Simulation summary

r²SCAN predicts that monoclinic CuCdAlS3 [Cm] (at 300 K) has a lattice thermal conductivity (a) of 4.9 W/(m K), a lattice thermal conductivity (b) of 6.9 W/(m K) and a lattice thermal conductivity (c) of 5.0 W/(m K).
r2SCAN+rVV10 predicts that Ba2CaIn2P4 [C2/m] (at 600 K) has a lattice thermal conductivity (a) of 0.94 W/(m K), a lattice thermal conductivity (b) of 1.7 W/(m K) and a lattice thermal conductivity (c) of 0.85 W/(m K).